Formula  Symmetry  Method  Result
ZnH2P2O7  C2/c  r2SCAN  m_e*[010] 0.46 m_e; electron m* at 16° relative to the a axis 0.47 m_e; electron effective mass at 16° from c* 0.49 m_e
UHTe2  R3m  r²SCAN+rVV10  ab-plane effective electron mass 2.3 m_e; electron effective mass along the c axis 25 m_e
LaYS2F2  P4mm  r2SCAN  ab-plane effective electron mass 0.36 m_e; electron effective mass along the c axis 1.1 m_e
In10SnS14  Pm  r2SCAN  m_e*[010] 0.43 m_e; electron effective mass at 5° from the c axis 0.52 m_e; effective mass of electrons at an angle of 5° to the normal of the (100) plane 0.84 m_e
CsPb2GaF8  P-1  r2SCAN  conduction-band effective mass at 4° to the b direction 0.44 m_e; effective mass of electrons at an angle of 11° to the normal of the (100) plane 0.70 m_e; electron effective mass at 11° from c* 1.6 m_e
calcium tellurite  Pnma  r2SCAN  m_e*[010] 0.85 m_e; effective mass of electrons along the crystallographic a axis 1.4 m_e; electron effective mass along the c axis 4.6 m_e
KNaHfO3  C2/c  r2SCAN  m_e*[010] 0.46 m_e; electron effective mass at 19° from c* 0.50 m_e; electron m* at 19° relative to the a axis 0.54 m_e
KZn2Br5  P2_1/m  r²SCAN+rVV10  m_e*[010] 0.32 m_e; electron effective mass at 15° from the c axis 0.33 m_e; effective mass of electrons at an angle of 15° to the normal of the (100) plane 0.37 m_e
AgHfCl6  C2/m  r²SCAN+rVV10  m_e* at 10° from [10−1] 5.4 m_e; m_e*[010] 17 m_e; m_e* at 15° from [101] 49 m_e
Rb2Na2CeO4  C2/m  r2SCAN  m_e*[010] 15 m_e
Li5CoCl8  Cmmm  r²SCAN+U  electron effective mass along the c axis 3.3 m_e; effective mass of electrons along the crystallographic a axis 3.9 m_e
tetragonal yttrium digermanate  -  r2SCAN  ab-plane effective electron mass 0.55 m_e; electron effective mass along the c axis 0.39 m_e
Rb2NpO3  Cmc2_1  r2SCAN  electron effective mass along the c axis 2.6 m_e
ZnSc2S4  Pnma  r2SCAN  m_e*[010] 0.83 m_e; effective mass of electrons along the crystallographic a axis 1.6 m_e; electron effective mass along the c axis 4.0 m_e
Cs3AmF8  I4/mmm  r2SCAN  ab-plane effective electron mass 30 m_e
Cs3Pt2O4  Cmcm  r2SCAN  electron effective mass along the c axis 7.3 m_e; effective mass of electrons along the crystallographic a axis 16 m_e; m_e*[010] 34 m_e